BaAgTeF [P4/nmm, No. 129]; r2SCAN+rVV10 (remark: without LO-TO splitting); highest optical phonon frequency at Γ 249 cm⁻¹
Mg$_4$PdPt$_2$ [R-3m, No. 166]; DFT-PBEsol (remark: without LO-TO splitting); highest optical phonon frequency at Γ 309 cm⁻¹
Mg3NbN3 [Cmcm]; PET-OMat-S (machine-learned potential) (remark: without LO-TO splitting); highest optical phonon frequency at Γ 802 cm⁻¹
Nb$_5$Pb [Cmmm, No. 65]; PET-OMAD-S (machine-learned potential) (remark: without LO-TO splitting); highest optical phonon frequency at Γ 221 cm⁻¹
AuSb$_2$F$_{12}$ [P-1, No. 2]; r2SCAN+rVV10 (remark: without LO-TO splitting); highest optical phonon frequency at Γ 699 cm⁻¹
Li2SnS2Se [Cmc21]; PET-OMAD-S+D3(BJ) (machine-learned potential) (remark: without LO-TO splitting); highest optical phonon frequency at Γ 424 cm⁻¹
rock-salt NbC [Fm-3m], +2.25% uniaxial strain along [111], other dimensions held; DFT-HSE06 (remark: without LO-TO splitting); highest optical phonon frequency at Γ 521 cm⁻¹; vs measured: unstrained NbC (Fm-3m): zone-centre TO phonon = 17 THz (zone-centre optical mode, TO and LO not distinguished)
Mn$_4$FePd$_3$ [Pmmm, No. 47]; SevenNet-l3i5 (machine-learned potential) (remark: without LO-TO splitting); highest optical phonon frequency at Γ 252 cm⁻¹
TiNbCoSi$_2$ [I-4m2, No. 119], P = 2.5 GPa; DFT-r2SCAN (remark: without LO-TO splitting); highest optical phonon frequency at Γ 561 cm⁻¹
AgGa2SbTe2 [I-4m2], on the lattice of AgGa2AsTe2; DFT-r2SCAN (remark: without LO-TO splitting); highest optical phonon frequency at Γ 244 cm⁻¹
CuBr2 [C2/m]; r2SCAN+rVV10 (remark: without LO-TO splitting); highest optical phonon frequency at Γ 244 cm⁻¹
MgLa$_2$YN [P4/mmm, No. 123]; DFT-HSE06 (remark: without LO-TO splitting); highest optical phonon frequency at Γ 240 cm⁻¹
Pt5GaP [P4/mmm], -3% uniaxial strain along [110]; DFT-PBEsol (remark: without LO-TO splitting); highest optical phonon frequency at Γ 374 cm⁻¹
RuO$_4$ [I-42m, No. 121], P = 1.5 GPa; DFT (LDA) (remark: without LO-TO splitting); highest optical phonon frequency at Γ 969 cm⁻¹
Ge$_2$Bi$_2$Se$_5$ [R3m, No. 160]; rVV10 (remark: without LO-TO splitting); highest optical phonon frequency at Γ 195 cm⁻¹
KLiTl$_2$O$_2$ [Cm, No. 8]; DFT-HSE06 (remark: without LO-TO splitting); highest optical phonon frequency at Γ 444 cm⁻¹